First-principles data

crystal & symmetry & system & theory & remark & result & experimental value \\
\hline
CrMnRuSb & #216 & - & r²SCAN + SOC & - & orbital moments (spins along a, Cr) -0.003 μB; orbital moments (spins along a, Mn) 0.013 μB; orbital moments (spins along a, Ru) 0.020 μB & - \\
LaRu$_4$B$_4$ & #86 & - & r2SCAN meta-GGA & - & states at the Fermi level 0.72 per eV per atom & - \\
RbZn$_2$Sb$_2$ & #139 & - & r2SCAN meta-GGA & - & formation energy -0.34 eV per atom & - \\
Ti2Ni3Cu2 & C2/m & - & r2SCAN meta-GGA & - & field gradient Vzz (Ti) 0.70 ×10²¹ V/m²; field gradient's asymmetry (Ti) 0.57; quadrupole coupling size (Ti) 4.21 MHz; highest NQR line (Ti) 0.871 MHz; field gradient Vzz (Cu) 1.17 ×10²¹ V/m²; field gradient's asymmetry (Cu) 0.73 & - \\
ordered In$_{0.8}$Ga$_{0.2}$As(1 0 0) surface & #82 & d$_{slab}$ = 19.0 Å & HSE06 hybrid DFT & - & surface electron affinity 3.66 eV & - \\
LaPdAgZn & #160 & - & r2SCAN meta-GGA & - & quadrupole coupling size (Zn) 22.3 MHz; highest NQR line (Zn) 6.70 MHz & - \\
CsPa$_2$Br$_8$ & #2 & - & r²SCAN+rVV10 shifted to the HSE06 gap & - & refractive index at long wavelengths 1.87; electronic permittivity 3.49; refractive index at 589 nm 2.02; birefringence at long wavelengths 0.145; birefringence at 589 nm 0.367; onset of direct absorption at 1 per μm 1.68 eV & - \\
rock-salt HfC & - & neutral N interstitial (N$_{\mathrm{i}}$), 54-atom host supercell, C-rich regime & vdW-DF-cx & doubtful: it includes the strain energy of another functional's geometry & formation energy 2.91 eV & - \\
orthorhombic LaTiO3 & Pnma & - & r²SCAN+U & - & magnetic moment 0.00 μB per atom & LaTiO3 (phase not stated): saturation moment per atom 0.0014 μB (polycrystal, 4.2 K, weak ferromagnet, approximate value) \\
InAl(BO3)2 & R-3 & - & r2SCAN meta-GGA & - & energy above hull 0.0 meV/atom; cohesive energy 6.17 eV/atom; density 4.72 g/cm³ & - \\
BaMg2ZnIn & I4mm & - & r2SCAN meta-GGA & - & nearest neighbours (Zn–In) 2.72 Å; nearest neighbours (Mg–Zn) 2.86 Å; nearest neighbours (Ba–In) 3.68 Å & - \\
Pt$_2$Pb$_5$ & #166 & cell parameters taken from Pt$_2$Sn$_5$ & r2SCAN meta-GGA & - & density of states within about 0.2 eV of the Fermi level 0.406 states/eV per atom; shear modulus (Hill average) 25.94 GPa; Young's modulus (Hill average) 72.87 GPa; elastic constant C11 158.6 GPa; elastic constant C12 116.0 GPa; elastic constant C13 108.1 GPa & - \\